First-principles data

1. TbBe₃P₃ in R-3: r2SCAN m*_DOS (electrons) 1.5 m₀, CB effective density of states at 300 K 4.8e+19 per cm³, energy separation to the next conduction band 0.46 eV, effective hole mass 0.34 m₀, valence-band density-of-states effective mass 0.60 m₀, effective density of states in the valence band at 300 K 1.2e+19 per cm³
2. Ca₂UO₅ in P2₁/c: r2SCAN m*_DOS (electrons) 25 m₀, CB effective density of states at 300 K 3.2e+21 per cm³, energy separation to the next conduction band 0.00 eV, effective hole mass 6.0 m₀, valence-band density-of-states effective mass 9.2 m₀, effective density of states in the valence band at 300 K 7e+20 per cm³
3. Rb₂Ba₃US₆ in C2/m: r2SCAN+rVV10 m*_DOS (electrons) 6.7 m₀, CB effective density of states at 300 K 4.3e+20 per cm³, splitting between the lowest CB and the next like-spin CB 0.04 eV, effective hole mass 20 m₀, valence-band density-of-states effective mass 11 m₀, effective density of states in the valence band at 300 K 8.6e+20 per cm³
4. C₈H₈Br₂ in P2₁/c: r2SCAN+rVV10 m*_DOS (electrons) 1.2 m₀, CB effective density of states at 300 K 3.4e+19 per cm³, energy separation to the next conduction band 0.23 eV, effective hole mass 5.7 m₀, valence-band density-of-states effective mass 10 m₀, effective density of states in the valence band at 300 K 8e+20 per cm³
5. Li₂Ba₂CeSe₅ in C2/m: r2SCAN+rVV10 m*_DOS (electrons) 23 m₀, CB effective density of states at 300 K 2.7e+21 per cm³, energy separation to the next conduction band 0.00 eV, effective hole mass 1.8 m₀, valence-band density-of-states effective mass 2.6 m₀, effective density of states in the valence band at 300 K 1e+20 per cm³
6. Mn2O3 in R-3: r2SCAN+U m*_DOS (electrons) 8.0 m₀, CB effective density of states at 300 K 5.6e+20 per cm³, splitting between the lowest CB and the next like-spin CB 0.05 eV, effective hole mass 3.9 m₀, valence-band density-of-states effective mass 9.2 m₀, effective density of states in the valence band at 300 K 7e+20 per cm³
7. C₂₂H₃₀N₁₂O₈Zn in P-1: r2SCAN+rVV10 m*_DOS (electrons) 9.4 m₀, CB effective density of states at 300 K 7.3e+20 per cm³, energy separation to the next conduction band 0.00 eV, effective hole mass 17 m₀, valence-band density-of-states effective mass 10 m₀, effective density of states in the valence band at 300 K 8.5e+20 per cm³
8. Rh₂(SO₄)₃ in R-3: r2SCAN m*_DOS (electrons) 12 m₀, CB effective density of states at 300 K 1.1e+21 per cm³, energy separation to the next conduction band 0.00 eV, effective hole mass 16 m₀, valence-band density-of-states effective mass 19 m₀, effective density of states in the valence band at 300 K 2.1e+21 per cm³
9. KSmIn2Br6 in R3: r2SCAN+rVV10 m*_DOS (electrons) 5.2 m₀, CB effective density of states at 300 K 3e+20 per cm³, energy separation to the next conduction band 0.08 eV, effective hole mass 4.0 m₀, valence-band density-of-states effective mass 6.7 m₀, effective density of states in the valence band at 300 K 4.4e+20 per cm³
10. Nd(OH)₂Cl in P2₁/m: r2SCAN m*_DOS (electrons) 0.97 m₀, CB effective density of states at 300 K 2.4e+19 per cm³, energy separation to the next conduction band 0.65 eV, effective hole mass 1.7 m₀, valence-band density-of-states effective mass 1.8 m₀, effective density of states in the valence band at 300 K 6.2e+19 per cm³
11. SrAgScSe₃ in Pnma: r2SCAN m*_DOS (electrons) 2.0 m₀, CB effective density of states at 300 K 6.9e+19 per cm³, energy separation to the next conduction band 0.00 eV, effective hole mass 0.64 m₀, valence-band density-of-states effective mass 0.80 m₀, effective density of states in the valence band at 300 K 1.8e+19 per cm³
12. K₂Ta₄O₁₁ in R-3c: r2SCAN m*_DOS (electrons) 5.7 m₀, CB effective density of states at 300 K 3.4e+20 per cm³, energy separation to the next conduction band 0.05 eV, effective hole mass 2.8 m₀, valence-band density-of-states effective mass 4.4 m₀, effective density of states in the valence band at 300 K 2.3e+20 per cm³